Calculated properties

Formula  Symmetry  System  Method  Remark  Result
triclinic MgMn3TiO8  P1  -  r2SCAN+U  -  volume 11.3 Å³/atom
monoclinic hafnium oxide  -  (S_O + N_i) complex  r²SCAN  S_O–N_i(-1) can rearrange into a lower defect; S_O–N_i can rearrange into a lower defect; N_i can rearrange into a lower defect; a level of S_O–N_i may be missing  binding energy of the complex (positive means attraction) for (S_O-N_i)⁻¹ from S_O⁰ + N_i⁻¹ 0.05 eV
rhombohedral Rb2Ca(CO3)2  R-3m  -  r²SCAN  -  per-atom electron population of the occupied Rb(4p) states 6.0; occupied Rb 4p band center relative to the valence band maximum -9.40 eV; per-atom electron population of the occupied C(2p) states 1.4; occupied C 2p band center relative to the valence band maximum -5.92 eV; per-atom electron population of the occupied O(2p) states 4.9; occupied O 2p band center relative to the valence band maximum -3.08 eV
cubic Ag3Hg  Pm-3m  -  vdW-DF3-opt2  -  volume 18.2 Å³/atom
Ba3TiS5  I4/mcm  F on S's site, site 4c at 0 0 0, in the growth that favours it most  r2SCAN+rVV10 with HSE06 band edges  -  defect formation energy with EF halfway between the VBM and CBM 0.15 eV
trigonal K3MgNp2O9  P-3m1  -  HSE  -  calculated smallest valence-to-conduction band separation at the same k-point 2.20 eV
cubic Ra2ScIrO6  Fm-3m  -  HSE  -  maximum absolute local magnetic moment on Ir (atomic-sphere integration) 0.90 μ_B; maximum absolute local magnetic moment on O (atomic-sphere integration) 0.12 μ_B
tetragonal ordered Mg0.2Zn0.8Pt3  P4/mmm  -  r²SCAN  -  450 nm reflectance 63 %; 550 nm reflectance 68 %; 633 nm reflectance 62 %; 650 nm reflectance 63 %
hexagonal Sr2(NO3)(OH)3  P-62m  La_Sr defect, equilibrated with the crystal's decomposition phases  r2SCAN with HSE06 band edges  further charges may be stable  defect formation energy with EF halfway between the VBM and CBM 0.33 eV
Mn2CrO6  P-31m  -  r2SCAN+U  -  ratio of absorption cross-section to particle volume for a small sphere suspended in water at wavelengths of 400 to 700 nm 4.7 μm²/μm³; ratio of absorption cross-section to particle volume for a small sphere suspended in water at wavelengths of 700 to 1350 nm 6.0 μm²/μm³
monoclinic Sc3Ta2WC6  C2/m  -  r²SCAN  -  C11 527 GPa; C12 121 GPa; C13 124 GPa; C22 527 GPa; C23 125 GPa; C33 491 GPa
rhombohedral VWMnCo9  R3m  -  r²SCAN  -  on-site magnetic moment m_V -1.51 μ_B; on-site magnetic moment m_W -0.37 μ_B; on-site magnetic moment m_Mn 3.47 μ_B